First-principles data

* Ge5Te6 (C2/c): r2SCAN meta-GGA calculated density 5.43 g/cm^3, decomposition energy (negative if stable) 57 meV/atom, cohesive energy 3.01 eV/atom
* CdCsNaS2 (I-4m2): PET-OMAD-S (machine-learned potential) incompressibility 23 GPa
* C5HfNb2Ti2 (R3m), tungsten incorporated on the niobium sublattice (W_{Nb}) (site 2 of 2), 1 out of 8: HSE06 hybrid DFT electronic density of states near the Fermi level (within about 0.4 eV) 0.211 states/eV per atom
* AcAlSeO6 (P312): r2SCAN meta-GGA electron effective mass m* 0.63 mₑ
* CdIn4C4H10F12 (R3m): r2SCAN meta-GGA incompressibility 60 GPa
* Br4CsGeRb (I4mm): r2SCAN+rVV10 shifted to the HSE06 gap calculated offset of the absorption onset above the band gap 0.00 eV, absorption coefficient at 589 nm from direct transitions 11 per μm, limiting efficiency of a 0.5-micrometre-thick solar cell based on the direct absorption spectrum 30.0 %
* alpha-HC(NH2)2SnI3 (Amm2): r2SCAN meta-GGA (remark: signs depend on the cell's orientation) frequency-doubling coefficient d31 66.6 pm/V, frequency-doubling coefficient d32 55.4 pm/V, frequency-doubling coefficient d33 34.3 pm/V
* AlV3O9 (C2/c): r2SCAN+U shear modulus G 35 GPa, Young's modulus (Y) 85 GPa
* Mg2ZrZn3 (P4/mmm): r2SCAN meta-GGA resistivity × MFP, worst axis 24.8 ×10⁻¹⁶ Ω m²
* AuBiCl6 (P-1), (101) surface, top layer Cl, then Cl and 4 Cl, from the bulk band edges: HSE06 hybrid DFT surface ionization potential (IP) 8.69 eV
* Ba2RhZn (P6_3/mmc): vdW-DF-cx volume per atom 34.4 Å³ per atom
* Cl6KPbSc (P-31c): r2SCAN+rVV10 shifted to the HSE06 gap optical absorption edge at 1 μm⁻¹ (direct transitions only) 5.06 eV, calculated offset of the absorption onset above the band gap 0.00 eV, optical absorption edge at 10 μm⁻¹ (direct transitions only) 5.06 eV, absorption coefficient at 589 nm from direct transitions 0.00 per μm, limiting efficiency of a 0.5-micrometre-thick solar cell based on the direct absorption spectrum 0.0 %
* La0.5Bi1.5O2Te (I4/mmm), statistically disordered mixed crystal: r2SCAN meta-GGA formation energy per atom -1.53 eV/atom
* Po2Sb2Se (Pnma): r2SCAN+D4 net spin moment 0.00 Bohr magnetons per atom
* N2OsSr2 (C2/m): r2SCAN meta-GGA volume per atom 18.2 Å³ per atom
* HfLi2Se5Sr2 (C2/m), -1.5% (001) biaxial strain, out-of-plane dimension fixed: BEEF-vdW calculated Eg (direct) 1.084 eV
* F6K2MnZn (Fm-3m): r2SCAN+U net spin moment 0.00 Bohr magnetons per atom
* Ag2FPd (P4/mmm): r2SCAN meta-GGA plasma frequency 4.62 eV, root-mean-square Fermi velocity 7.41 ×10⁵ m/s, product of resistivity and mean free path 17.9 ×10⁻¹⁶ Ω m², smallest intraband plasma frequency 2.26 eV, maximum Drude plasma frequency 5.42 eV, electrical resistivity times electron mean free path (ρ·λ) for transport along the best axis 13.0 ×10⁻¹⁶ Ω m²
* HInSnSr (P3m1): HSE06 hybrid DFT calculated Eg (direct) 1.147 eV
* LaAu3F12 (R-3c): r2SCAN meta-GGA (remark: without LO-TO splitting) highest-frequency Γ mode without LO–TO splitting 634 cm^-1
* Au4CaIn2Mg (R-3m): r2SCAN meta-GGA unit-cell edge length a 4.746 Å, lattice parameter c 24.95 Å, calculated density 11.07 g/cm^3, mean distance to the closest neighbouring atom 2.838 Å, minimum nearest-neighbour distance 2.750 Å
* C4Eu3Fe4La (I4mm): MACE-MPA-0 (machine-learned potential) (remark: doubtful: it relaxed to a cell whose proportions differ from the given one's by over 8%) lowest Γ-point phonon frequency excluding acoustic modes (imaginary reported as negative) 55.65 cm^-1
* NdOSbZn (P4/nmm): HSE06 hybrid DFT calculated density 6.91 g/cm^3, decomposition energy (negative if stable) -54 meV/atom
* CoGdIn5 (P4/mmm): PET-OMat-S (machine-learned potential) volume per atom 22.8 Å³ per atom
* B3 AlAs, beryllium incorporated on the aluminum sublattice next to the hydrogen interstitial (Be_{Al}–H_{i}): r2SCAN meta-GGA (remark: Be_Al–H_i(-2) is lower with its parts further apart) Eb for (Be_{Al}-H_{i})[2-] formed from Be_{Al}[-] + H_{i}[-] (isolated defects minus complex) -0.38 eV
* defect chalcopyrite HgIn2Te4: HSE06+D3 formation energy per atom -0.35 eV/atom
* Ag2GeHgSeTe3 (Cm), mobile holes (h⁺): HSE06 + SOC thermopower at 300 K for a doping level of 1e+18 cm⁻³ 330 μV/K, thermopower at 300 K for a doping level of 1e+19 cm⁻³ 165 μV/K, thermopower at 300 K for a doping level of 1e+20 cm⁻³ 82 μV/K, thermopower at 300 K for a doping level of 1e+21 cm⁻³ 44 μV/K
* CoPdSi4 (R-3m), neutral cobalt monovacancy (V_{Co}), 24-atom host supercell, chemical potentials taken from the elemental phases: HSE06 hybrid DFT (remark: doubtful: it includes the strain energy of another functional's geometry) defect formation enthalpy ΔHf 2.68 eV
* F7TcTm (P2_1): r2SCAN meta-GGA first-neighbor distance r(Tc–F) 1.93 Å, first-neighbor distance r(Tm–F) 2.11 Å
* Mg3P2 (R-3c): r2SCAN shifted to the HSE06 gap calculated offset of the absorption onset above the band gap 0.63 eV, optical absorption edge at 10 μm⁻¹ (direct transitions only) 3.20 eV, absorption coefficient at 589 nm from direct transitions 0.079 per μm, limiting efficiency of a 0.5-micrometre-thick solar cell based on the direct absorption spectrum 9.8 %
* B6Hf2Y (P6/mmm): r2SCAN meta-GGA average imaginary part of the interband relative permittivity (800–2500 nm) 7.0
* B3NO6 (C2): HSE06 hybrid DFT calculated VBM–CBM gap 2.91 eV